Q: What does HSE06 give for MgBeAlF7 [P213]?
A: The unit cell volume is 549.2 Å³ and the number of atoms in the cell is 40.

Task: estimate the r2SCAN result for Ag₆SnF₁₂ [No. 148].
Answer: unit cell volume (hexagonal axes, Z = 3) 862.4 Å³ and volume per atom 15.13 Å³

Q: What does PBEsol give for Cr4IrCoSi2 [P-4m2] (remark: doubtful)?
A: The cell volume is 92.74 Å³ and the number of formula units Z is 1.

Q: What does r2SCAN give for TiMo₅ [No. 65]?
A: The conventional cell volume is 187.2 Å³ and the number of formula units Z is 2.

Q: What does vdW-DF3-opt2 give for LaPdGa₂Si [No. 44]?
A: The unit cell volume is 188.9 Å³, the number of atoms in the cell is 10 and the volume per atom is 18.89 Å³.

Task: estimate the r2SCAN+SOC result for NaBaAgSnSe₄ [No. 82].
Answer: cell volume (16 atoms) 467.5 Å³

Task: estimate the PBE result for CrF2 [C2/m].
Answer: volume of the conventional unit cell 325.7 Å³, number of formula units Z 8 and volume per atom 13.57 Å³

Task: estimate the vdW-DF-cx result for ZnSe [R-3m].
Answer: unit cell volume (hexagonal axes, Z = 6) 300.1 Å³ and volume per atom 25.01 Å³

Q: What does PBEsol give for Ru₂CoAl₂ [No. 139]?
A: The unit cell volume (Z = 2) is 130.9 Å³.

Q: What does HSE06 give for MoO₃ [No. 173]?
A: The cell volume (Z = 2) is 98.27 Å³ and the volume per atom is 12.28 Å³.

Task: estimate the r2SCAN result for Zr6Zn23As [Fm-3m].
Answer: cell volume V (120 atoms) 1854 Å³ and volume per atom 15.45 Å³

Q: What does r2SCAN+rVV10 give for PdAg₄Sn [No. 12]?
A: The unit cell volume is 208.1 Å³ and the number of formula units Z is 2.